DFT results

crystal & symmetry & method & remark & result & experiment \\
\hline
Ir/a-ZrO₂ gate stack & - & r2SCAN meta-GGA & a learned potential made the glass; this method failed a lab check: effective work function on HfO₂ & metal gate effective work function 4.802 eV & - \\
Ni(ClO₃)₂ & P2₁ & r2SCAN+U & - & cell volume per atom 13.7 Å³ per atom & - \\
Ag3CrCl7 & Cm & r2SCAN+U+rVV10 & - & E_form -0.82 eV/atom & - \\
HfSe3 on ZrNCl & - & r2SCAN+rVV10 with HSE06 band edges & this method failed a lab check: barrier for holes & ΔE_v (ZrNCl relative to HfSe₃) -1.74 eV & - \\
EuCo₂P₂ & I4/mmm & r2SCAN+U & - & site-averaged Eu spin moment (incl. induced contributions) 7.09 Bohr magnetons; site-averaged Co spin moment (incl. induced contributions) 0.59 Bohr magnetons & - \\
KNa₅Bi₂ & P3m1 & HSE06 hybrid DFT & - & calculated minimum vertical gap between the valence and conduction bands 0.27 eV; calculated E_g (with SOC) 0.00 eV & - \\
ferroelectric orthorhombic HfO₂ & - & MACE-MPA-0 (machine-learned potential) & - & E_form -3.71 eV/atom & HfO2 (monoclinic, P21/c): formation enthalpy = -1140 kJ/mol (298 K) \\
Na₃PaTi₂S₆ & C2/m & r2SCAN meta-GGA & - & absolute local spin moment on Pa including SOC 0.38 Bohr magnetons; absolute local spin moment on Ti including SOC 1.11 Bohr magnetons & - \\